Computed values

Compound	Symmetry	Functional	Energy above hull [meV/atom]	Cohesive energy [eV/atom]	Density [g/cm³]	Formation energy with spin-orbit coupling [eV/atom]
ordered Sr₂CuW₀.₈Mo₀.₂O₆	I4/m, no. 87	r2SCAN	28	5.69	6.71	-2.480